Calculated properties

Compound & Space group & Theory & Field gradient Vzz (F) [×10²¹ V/m²] & Field gradient's asymmetry (F) \\
\hline
Ag$_3$Mg$_4$F$_{12}$ & Im-3, No. 204 & DFT-r2SCAN & -4.54 & 0.05 \\